First-principles data

Task: estimate the DFT (r2SCAN) result for the (101) surface of CuZnGaSe2S in C222.
Answer: E<sub>surf</sub> 0.45 J/m2

Task: estimate the DFT (r2SCAN) result for a Sc dopant on a Hf site complexed with a Sc dopant on a Hf site in ordered Hf<sub>0.5</sub>Zr<sub>0.5</sub>O<sub>2</sub> in No. 7 (modeled as an ordered alloy) (remark: the host may rearrange around Sc_Hf–Sc_Hf(+1)).
Answer: trap level E<sub>t</sub> − E<sub>v</sub> (+/0) -0.10 eV

Task: estimate the DD-RSH-CAM result for Sc substituting for Se (site 2 of 2) in epsilon-InSe in P-6m2 (1 in 16) (remark: doubtful: the moment doesn't fit the electron count, so bands are partly filled on this k-mesh).
Answer: total spin moment m<sub>s</sub> of the cell 1.5 μB and maximum spin magnetic moment on a single atom 0.622 μB

Task: estimate the DFT-PBEsol result for Lu<sub>4</sub>Pd<sub>5</sub>In in No. 123.
Answer: electronic DOS in a window of about ±0.2 eV centered on the Fermi energy 0.565 states/eV per atom, shear modulus (VRH average) 44.74 GPa, Young's modulus (Voigt–Reuss–Hill average) 118.9 GPa, elastic stiffness constant C<sub>11</sub> 166.7 GPa, elastic stiffness constant C<sub>12</sub> 90.43 GPa and elastic stiffness constant C<sub>13</sub> 87.28 GPa